Simulation summary

According to r²SCAN, the (130) surface of Ta2OsSi (P42/n) has a work function of 4.36 eV. According to GGA-PBEsol, the Ag3In(100) surface (Pmmn) (thickness t = 9.4 Å) has a work function of 4.53 eV. At the r²SCAN level, the La6SnBi(101) surface (P4/mmm) (outermost layer a half layer of LaBi, subsurface 2 La) shows a work function of 2.93 eV. According to r²SCAN, the CaRhO3(001) surface (Cmcm) (outermost layer O, subsurface Rh) has a work function of 5.78 eV. According to r2SCAN+rVV10, the (110) surface of Sn3Se4 (Cmmm) has a work function of 4.47 eV. According to r²SCAN, the CrPd4Au4(110) surface (I4/mmm) (thickness t = 11.9 Å) (remark: not the ground state) has a work function of 5.07 eV. According to r²SCAN, the (001) surface of CaCoGa4 (Pmma) (20.3 Å film) has a work function of 3.18 eV. According to r²SCAN, the (201) surface of LaPd2Ge (Pnma) has a work function of 3.65 eV. At the GGA-PBEsol level, the NbNi2(001) surface (I4/mmm) (thickness t = 3.9 Å) shows a work function of 5.02 eV. At the r²SCAN level, the Hf3TiC4(01-18) surface (R-3m) shows a work function of 4.23 eV. According to HSE12s, the Ta2NbRu2Cu(110) surface (P4mm) (thickness t = 4.3 Å) has a work function of 4.46 eV. According to GGA-PBEsol, the Mg2Zn2Al(100) surface (P4/mbm) (thickness t = 6.6 Å) has a work function of 3.77 eV.